Cs3B2C6 (space group R-3m) by r2SCAN+rVV10 -> conventional cell volume (hexagonal axes) 1086 Å³, number of atoms in the cell 33
tetragonal Ba$_{2}$Pt$_{2}$InPbGe$_{4}$ (space group P4mm, no. 99) by HSEsol -> conventional cell volume (10 atoms) 230.5 Å³, volume per atom 23.05 Å³
orthorhombic BaAg$_{2}$SiSe$_{2}$S$_{2}$ (space group Fmm2, no. 42) by MS1 -> conventional cell volume 802.4 Å³, number of formula units Z 4
orthorhombic Zn$_{4}$TiO$_{5}$ (space group Cmc2$_{1}$, no. 36) by r2SCAN+U -> conventional cell volume (160 atoms) 1848 Å³
tetragonal Sc$_{2}$AlN$_{3}$ (space group I4/mmm, no. 139) by hybrid DFT (HSE06) -> conventional cell volume (Z = 2) 125.7 Å³, volume per atom 10.47 Å³
Heusler TiCo2Sn (space group Fm-3m) by MACE-MPA-0 (machine-learned potential) -> conventional cell volume (16 atoms) 222.1 Å³
cubic TiPtSi (space group F$\bar{4}$3m, no. 216) by MACE-MPA-0 (machine-learned potential) -> conventional cell volume 205.7 Å³, number of formula units Z 4
hexagonal tantalum(III) nitride (space group P6$_{3}$/mmc, no. 194) by PET-OMAD-S (machine-learned potential) -> conventional cell volume (Z = 2) 42.54 Å³
monoclinic C$_{12}$H$_{13}$NO$_{5}$ (space group P2$_{1}$, no. 4) by r2SCAN+rVV10 -> conventional cell volume 548.1 Å³, number of atoms in the cell 62, volume per atom 8.840 Å³
trigonal Ge$_{3}$C (space group P$\bar{3}$m1, no. 164) by DFT (PBEsol) -> conventional cell volume (Z = 2) 136.0 Å³, volume per atom 17.00 Å³
monoclinic PdNiTe$_{4}$ (space group P2/m, no. 10) by vdW-DF-C09 -> conventional cell volume (Z = 1) 141.2 Å³, volume per atom 23.53 Å³
monoclinic GaMoO$_{3}$ (space group C2/c, no. 15) by r2SCAN+U -> conventional cell volume 520.0 Å³, number of formula units Z 8